GaO$_4$Sr$_2$ (I4/mmm, No. 139) was studied in r²SCAN, where its cell volume equals 190.5 Å³, its number of atoms in the cell equals 14 and its volume per atom equals 13.61 Å³.
gold dioxide (P4$_2$/mnm, No. 136) was studied in PBEsol, where its cell volume (6 atoms) equals 70.69 Å³.
Within SOGGA11, Heusler AlRu$_2$Ta is found to have a cell volume of 236.0 Å³ and a number of formula units Z of 4.
GePdTi (P$\bar{6}$2m, No. 189) was studied in HSE06, where its cell volume (9 atoms) equals 138.8 Å³.
Li$_3$S$_4$Ta (P$\bar{4}$3m, No. 215) was studied in PBE, where its cell volume (8 atoms) equals 227.6 Å³ and its volume per atom equals 28.45 Å³.
Within PBE+D3(BJ), Ga$_4$SSe$_2$Te (P3m1, No. 156) is found to have a cell volume of 200.4 Å³ and a number of atoms in the cell of 8.
CrNbO5 (Pbcm) was studied in r²SCAN+U+rVV10, where its cell volume equals 317.0 Å³ and its number of formula units Z equals 4.
Within r²SCAN, MgO$_4$Ru (Pnc2, No. 30) is found to have a cell volume of 126.5 Å³ and a number of formula units Z of 2.
Within PBE, As$_4$Ga$_2$In$_3$P (R3m, No. 160) is found to have a cell volume (hexagonal axes) of 799.7 Å³ and a number of atoms in the cell of 30.
Within PBE, As$_2$Mn$_2$P$_2$Sr$_3$ (C2/c, No. 15) is found to have a cell volume of 909.4 Å³ and a number of atoms in the cell of 36.
Within r²SCAN, Cu$_3$La$_2$Pd (Fmmm, No. 69) is found to have a cell volume of 1013 Å³, a number of formula units Z of 8 and a volume per atom of 21.10 Å³.
Cd$_3$Mg$_2$S$_5$ (C2, No. 5) was studied in r²SCAN+rVV10, where its cell volume equals 479.0 Å³ and its number of formula units Z equals 2.
Pt3Bi2Te2 (C2/m) was studied in r²SCAN, where its cell volume equals 340.1 Å³, its number of atoms in the cell equals 14 and its volume per atom equals 24.29 Å³.
Within PBEsol, Sc4Zn3CdSn4 (Imm2) is found to have a cell volume of 477.8 Å³ and a number of formula units Z of 2.
Within PET-OMat-S (machine-learned potential), Al$_3$HfIr$_4$ (P4/mmm, No. 123) is found to have a cell volume of 118.4 Å³, a number of atoms in the cell of 8 and a volume per atom of 14.80 Å³.
wurtzite zinc telluride (P6$_3$mc, No. 186) was studied in PET-MAD-S 1.6+D3(BJ) (machine-learned potential), where its cell volume equals 111.9 Å³, its number of formula units Z equals 2 and its volume per atom equals 27.97 Å³.
Within PBE, Ba2NdIn (Fm-3m) is found to have a cell volume of 662.8 Å³ and a number of formula units Z of 4.
GeN$_8$Si$_2$Sn$_3$ (Pm, No. 6) was studied in PBE, where its cell volume (14 atoms) equals 195.0 Å³ and its volume per atom equals 13.93 Å³.
Within r²SCAN, Au$_2$LaSi$_2$ (I4/mmm, No. 139) is found to have a cell volume of 201.2 Å³ and a number of atoms in the cell of 10.
BaCo$_5$La$_2$NiSi$_6$ (I$\bar{4}$m2, No. 119) was studied in r²SCAN, where its cell volume (30 atoms) equals 516.9 Å³.
silica (Cc, No. 9) was studied in non-SCC DFTB (tight binding), where its cell volume equals 343.3 Å³ and its number of formula units Z equals 8.
CFe$_2$Ga (P6$_3$/mmc, No. 194) was studied in MS1 (remark: not the ground state), where its cell volume equals 84.29 Å³ and its number of atoms in the cell equals 8.
Within r²SCAN+rVV10, Ca$_2$Na$_3$Se$_6$Ta (C2/m, No. 12) is found to have a cell volume (24 atoms) of 580.1 Å³.
Within MACE-MPA-0 (machine-learned potential), Pt$_3$Re (I4/mmm, No. 139) is found to have a cell volume of 121.4 Å³ and a number of atoms in the cell of 8.